Simulation summary

We ran r²SCAN on Nb₄C₃H (#221) and found that its volume of the unit cell (Z = 1) is 88.16 Å³. We ran r2SCAN+rVV10 on Mn₄Pt₂CuAg (#21) (remark: not the ground state) and found that its cell volume is 236.0 Å³ and its number of atoms in the cell is 16.